DFT (r2SCAN) predicts that PtRhSc2 in #123 has a formation energy of -1.18 eV atom⁻¹.

r2SCAN+rVV10 gives Os(0001) on WO3(010) (monoclinic tungsten trioxide structure) an interfacial distance of 1.94 angstrom.

DFT (r2SCAN) predicts that SrGe2P2 in #105 has a mean vibrational wavenumber of the Sr sublattice of 86 cm-1, a mean vibrational wavenumber of the Ge sublattice of 190 cm-1 and a mean vibrational wavenumber of the P sublattice of 251 cm-1.

DFT (r2SCAN) gives NbSi in #19 a volume-normalized absorption cross section of a small nanosphere in water (400–700 nm) of 12 μm²/μm³ and a volume-normalized absorption cross section of a small nanosphere in water (700–1350 nm) of 4.1 μm²/μm³.

r2SCAN+rVV10 predicts that BiZr2Te in #14 has a formation energy of -0.73 eV atom⁻¹.

DFT (r2SCAN) predicts that Zr2AuZn2 in C2/m has a colour parameter L* of 78, an a* of 2, a CIELAB yellow-blue coordinate b* of 3 and a chroma C* of 4.

DFT (r2SCAN) predicts that Nb-site vanadium in GaCo2Nb2Sb in #122 (1 in 8) has a cell length a of 5.796 angstrom, a lattice constant c of 11.56 angstrom, a doped-site bond distance d_avg, averaged over the 10 nearest neighbours of 2.711 angstrom and a change in average atomic volume of -1.047 %.

r2SCAN with HSE06 band edges gives GaP(100) contacted by NiAl (remark: this method failed a lab check: a barrier's change between two contacts on one III–V crystal; this method failed a lab check: a barrier's change between two nitrides or other such compounds on Si or Ge) an n-type SBH of 1.16 eV and a p-type SBH of 1.07 eV.

r2SCAN+rVV10 predicts that Li2AgPuBr8 in P-1 has a formation energy of -1.27 eV atom⁻¹.

PET-MAD-S 1.6 (machine-learned potential) gives Ta-site Ca (Ca_Ta) (site 2 of 2) in 6R-TaS2 (1 in 8) (remark: doubtful: it includes the strain energy of another functional's geometry) a substitution energy E_sub of 1.01 eV.

DFT (r2SCAN) gives Co4Nb5P4 in #87 a formation energy of -0.83 eV atom⁻¹.

DFT (r2SCAN) gives In9YLa2 in #123 a dNN(In–In) of 3.27 angstrom, a nearest-neighbour Y–In distance of 3.27 angstrom and a nearest-neighbour La–In distance of 3.34 angstrom.

DFT (r2SCAN) gives Ag2Mg2Ba in #139 a mean net atomic charge of Ba from Bader analysis of 1.22 e, a mean net atomic charge of Mg from Bader analysis of 1.23 e and a mean net atomic charge of Ag from Bader analysis of -1.85 e.

HSE06+BSE gives SrB2F8 in #164 an Eb (lowest direct exciton) of 1.772 eV, a lowest bright exciton energy of 8.862 eV and a n(589 nm) with excitonic effects of 1.429.

DFT (r2SCAN) gives Zn16Cu7Zr6 in #225 a crystal density of 7.85 g/cm^3.

r2SCAN with HSE06 band edges gives amorphous HfO2 covered by largely disordered NbY, with 2 O/nm² at the interface (remark: a learned potential made the glass; doubtful) a p-type SBH of 4.63 eV.